First-principles data

With DFT-r2SCAN, we obtain for Sc2Mg3Zn2 (space group Cmmm) a maximum spin moment within an atomic sphere of 0.26 μ_B.